{"formula": "LuBiO4", "sg": "C2/c, monoclinic", "xc": "DFT-r2SCAN", "46 component of the elastic stiffness tensor in Voigt notation [GPa]": 1.4}